Simulation summary

According to r2SCAN (on a learned potential's structures, which DFT didn't relax again where its forces were small, with any size correction from that potential's own relaxations), InBiO4 (P2/c) (ion: O, by: vacancy, directions: 1) has a migration barrier for O by vacancies along the easiest path of 0.99 eV.